First-principles data

| crystal | space group | case | method | result |
|---|---|---|---|---|
| ordered In₀.₇₅Al₀.₂₅Sb | I4̄2m | - | GW (G0W0 from r2SCAN) | calculated band-gap energy 0.82 eV |
| InSn | P4/nmm | 4 + 4 superlattice | HSE06 hybrid DFT | density of electronic states g(E) within roughly 0.4 eV on either side of the Fermi level 0.441 states/eV per atom |